Simulation summary

With r2SCAN meta-GGA, we obtain for CaMgGe2 (#62) a volume of 22.1 Å3/atom.

Calculations on electrons as charge carriers in BaZnPF (#129) with r²SCAN + SOC (remark: The undoped crystal's own electrons and holes change the coefficient by 10 μV/K or more up to 10¹⁸ per cm³ at 900 K, and the second set's often at heavier doping and lower temperature too. Those values hang on the gap, and on giving electrons and holes the same relaxation time. r2SCAN usually makes a gap too narrow. HSE06 gives these bands a gap of 1.19 eV) yield a Seebeck coefficient S at room temperature and doping concentration 1e+18 cm⁻³ of -382 μV/K, a Seebeck coefficient S at room temperature and doping concentration 1e+19 cm⁻³ of -195 μV/K and a Seebeck coefficient S at room temperature and doping concentration 1e+20 cm⁻³ of -55 μV/K.

With HSE06 hybrid DFT, we obtain for RuIr (#156) (remark: doubtful: it includes the strain energy of another functional's geometry) an E_form of 0.02 eV/atom.

Calculations on CaLaGa4 (#71) with r2SCAN meta-GGA yield a C11 of 161 GPa, a C12 of 38.4 GPa, a C13 of 22.3 GPa, a C22 of 143 GPa, a C23 of 29.3 GPa and a C33 of 96.5 GPa.

Calculations on TaNi4Ir (#216) with r2SCAN meta-GGA yield a mean-field ordering temperature of 217 K, a Weiss temperature θ_W of 212 K and a spin-wave bandwidth of 579 meV.

With r2SCAN meta-GGA, we obtain for LiGe2O2(AsO4) (#15) an average electron effective mass of 1.10 m_0.

With HSE06 hybrid DFT, we obtain for a random alloy of B0.923Al0.077As (F-43m) a calculated band gap including spin-orbit coupling of 1.70 eV.

With r2SCAN meta-GGA, we obtain for NiAlP (#216) a frequency of the lowest Γ-point optical mode (negative values denote imaginary frequencies) of 260.2 cm⁻¹.

With r2SCAN meta-GGA, we obtain for LaCu2Ge2 (#129) a spectral reflectance R(λ) at 450 nm of 49 %, a spectral reflectance R(λ) at 550 nm of 49 %, a spectral reflectance R(λ) at 633 nm of 51 % and a spectral reflectance R(λ) at 650 nm of 51 %.

With HSE06 + SOC, we obtain for the junction between GaSb and Cd0.625Mg0.375S0.125Se0.875 grown on InAs(110) a valence-band offset (GaSb minus Cd0.625Mg0.375S0.125Se0.875) of 1.84 eV, a calculated E_g(GaSb) of 0.619 eV and a calculated E_g(Cd0.625Mg0.375S0.125Se0.875) of 2.05 eV.

Calculations on PdCrGeO6 (#102) with r²SCAN shifted to the HSE06 gap yield a refractive index extrapolated to infinite wavelength of 2.77, an ε_∞ of 7.68, a RI at 589 nm of 3.33, a birefringence Δn at long wavelengths of 0.159, a Δn(589 nm) of 0.452 and an absorption threshold for vertical transitions at α = 1 μm⁻¹ of 2.26 eV.

With r2SCAN meta-GGA, we obtain for BaBeNpN3 (#2) a net magnetization of 0.33 μ_B/atom.

With r2SCAN meta-GGA, we obtain for La2Ag4Ga3Sn (#115) a La 5d partial density of states at the Fermi level per eV per La atom of 0.94, a La 4f partial density of states at the Fermi level per eV per La atom of 0.11, an Ag 4d partial density of states at the Fermi level per eV per Ag atom of 0.085, a Ga 4s partial density of states at the Fermi level per eV per Ga atom of 0.054, a Ga 4p partial density of states at the Fermi level per eV per Ga atom of 0.58 and a Sn 5s partial density of states at the Fermi level per eV per Sn atom of 0.049.

With r2SCAN meta-GGA, we obtain for the (001) surface of Cs2WO4 (Pnma) (ending in O over CsWO, from the bulk band edges) an E_vac − E_CBM of 1.53 eV.

Calculations on Fm-3m Pt(100) with a P-62m TaN(11-20) overlayer with r²SCAN+rVV10 yield a minimum distance across the interface d_min of 2.00 angstrom.

With r²SCAN+rVV10, we obtain for amorphous Zr84Al16 oxide (remark: a learned potential made the glass) an ε_∞ of 4.38 and a static dielectric constant κ of 21.6.

Calculations on EuLu2Po4 (#10) with r²SCAN+rVV10 yield an average atomic basin volume of europium from Bader analysis of 22.3 Å^3, an average atomic basin volume of lutetium from Bader analysis of 16.7 Å^3 and an average atomic basin volume of polonium from Bader analysis of 49.5 Å^3.

Calculations on the neutral V(Ag) defect in Ag2RhCl6 (#148) (36-atom cell, from the pure elements) with DFT (PBEsol) (remark: doubtful: it includes the strain energy of another functional's geometry) yield an E_form of 0.95 eV.

With DFT-LDA, we obtain for Ru2TiGe (#225) an E_form of -0.72 eV/atom.

With r²SCAN+rVV10, we obtain for C10H16O10Zn (#2) an electron occupation of the 2p subshell per oxygen atom of 4.8 and a centroid of the occupied O 2p PDOS (E_VBM = 0) of -4.77 eV.

Calculations on LiGeSbTe3 (#11) with HSE06 hybrid DFT yield an E_form of -0.34 eV/atom.

Calculations on Cs3CaNp2O9 (P3m1) with r²SCAN+U yield an electron occupation of the 2p subshell per oxygen atom of 4.7 and a centroid of the occupied O 2p PDOS (E_VBM = 0) of -1.72 eV.

Experimentally, LiInS2 (Pna21) has a band gap of 3.59 eV (298 K). Calculations on LiInS2 (lithium thioindate) (#33) with HSE06 hybrid DFT yield a calculated E_g of 3.32 eV.

Calculations on Hf2Ga5 (#127) with r2SCAN meta-GGA yield a density of states at the Fermi level with spin-orbit coupling of 0.60 per eV per atom.

Calculations on the Al(Ge) defect in BaGeO3 (barium germanate) (#19) with HSE06 hybrid DFT yield a (+1/0) charge transition level above the VBM of 1.15 eV, a (+1/0) charge transition level below the CBM of 4.33 eV, a (0/-1) charge transition level above the VBM of 1.58 eV and a (0/-1) charge transition level below the CBM of 3.91 eV.

With r2SCAN meta-GGA, we obtain for PtBi2S (#166) a ρλ along the worst axis of 11.7 ×10⁻¹⁶ Ω m².

With TPSS, we obtain for SnGeO4 (#65) (+2.4% biaxial strain in the (100) plane) a hole effective mass (harmonic mean over directions) of 1.478 m_0, an E_strained − E_unstrained of 14.02 meV atom⁻¹ and an average of the two in-plane principal stresses (tension taken as positive) of 10.58 GPa.

With r²SCAN+rVV10, we obtain for Na2CdPaSe4 (P2/m) an electron density-of-states effective mass of 8.1 m_0, a CB effective density of states at room temperature of 5.7e+20 cm⁻³, a gap to the next-higher conduction band in the same spin channel of 0.09 eV, a m_h* (DOS) of 18 m_0, a N_v at room temperature of 1.9e+21 cm⁻³ and a spacing between the uppermost valence band and the next one of like spin of 0.08 eV.

Calculations on Ce2Au2SiGe (#156) (1 + 1 superlattice) with MACE-MPA-0 (machine-learned potential) yield a Debye temperature (elastic) of 239.3 K.

With r²SCAN with HSE06 band edges, we obtain for the V(Ag) defect in Ag2GaAlO4 (#164) (in equilibrium with the phases into which the crystal would decompose) a defect formation energy at mid-gap of 1.07 eV.

With r2SCAN meta-GGA, we obtain for Sr2Pd4Al3 (#64) an EFG V_zz (Sr) of 1.78 ×10²¹ V/m², a quadrupole asymmetry parameter for strontium of 0.14, a Sr quadrupolar coupling constant C_Q (absolute value) of 13.1 MHz and a highest-frequency Sr NQR line of 2.18 MHz.

Calculations on SrLaMnTiO6 (#1) with r²SCAN+U yield a C24 of 14.6 GPa, a C25 of 2.5 GPa, a C26 of 21.2 GPa, a C34 of 2.8 GPa, a C35 of 16.9 GPa and a C36 of -2.1 GPa.